Computed values

Q: What does DFT-HSE06 give for RbGdMnSe3 (Cmcm)?
A: The theoretical energy gap is 2.9 eV.

Q: What does revTPSS give for Hf2OS (P63/mmc)?
A: The mean atomic volume is 14 Å³ per atom.

Q: What does DFT-PBEsol give for Br replacing O (5-fold site) in orthorhombic lanthanum iron oxide (LaFeO$_{3}$) (Pnma, #62) (site fraction 1/24) (remark: doubtful)?
A: The cell spin magnetic moment is 23.99 μ_B.

Task: estimate the r2SCAN+rVV10 result for non-crystalline Te-Se-Sb (37 at.% Se and 9 at.% Sb, balance Te) (remark: a learned potential made the glass; this method failed its lab check; its conductivities tend to be low).
Answer: Allen–Feldman (AF) thermal conductivity at T = 300 K 0.144 W/mK and thermal diffusivity (300 K) 0.120 mm²/s

Q: What does HSE06 + spin-orbit coupling give for hole-type charge carriers in scheelite-type strontium chromate(VI)?
A: The thermopower at 300 K for a doping level of 1e+18 cm⁻³ is 739 μV/K, the thermopower at 300 K for a doping level of 1e+19 cm⁻³ is 540 μV/K, the thermopower at 300 K for a doping level of 1e+20 cm⁻³ is 343 μV/K and the thermopower at 300 K for a doping level of 1e+21 cm⁻³ is 153 μV/K.

Q: What does DFT-r2SCAN give for orthorhombic ScBiO$_{4}$ (Cmmm, #65)?
A: The nearest-neighbour Bi–O distance is 2.06 Å and the nearest-neighbour Sc–O distance is 2.10 Å.

Task: estimate the r2SCAN+rVV10 result for F$\bar{4}$3m CdSe(110)/Fm$\bar{3}$m K$_{2}$O(110).
Answer: work of separation 1.13 J/m2, d$_{min}$ (film–substrate) 2.16 Å and interface dipole 3.25 eV

Q: What does DFT-HSE06 give for a Ti–C defect pair (Ti$_\text{Al}$–C$_\text{Al}$) in alpha-aluminium oxide?
A: The association energy for Fermi energy at the valence band edge (> 0 is attractive) is -0.29 eV.